First-principles data

rhombohedral La2GeTe (#166) / r2SCAN+rVV10 / αs (opaque sample): 63 % / visible transmittance T_vis at a film thickness of 10 nm: 45 % / spectral extent of optical hyperbolicity: 0.00 eV / average imaginary part of the interband relative permittivity (800–2500 nm): 13
orthorhombic La2SnSe5 (#55) / r2SCAN+rVV10 / αs (opaque sample): 67 % / visible transmittance T_vis at a film thickness of 10 nm: 50 % / spectral extent of optical hyperbolicity: 0.00 eV / average imaginary part of the interband relative permittivity (800–2500 nm): 5.7
CuInS2 (P3m1) / r²SCAN / αs (opaque sample): 75 % / visible transmittance T_vis at a film thickness of 10 nm: 57 % / spectral extent of optical hyperbolicity: 0.00 eV / average imaginary part of the interband relative permittivity (800–2500 nm): 2.4
rhombohedral Hf2BiAs (#160) / r²SCAN / αs (opaque sample): 47 % / visible transmittance T_vis at a film thickness of 10 nm: 21 % / spectral extent of optical hyperbolicity: 0.00 eV / average imaginary part of the interband relative permittivity (800–2500 nm): 39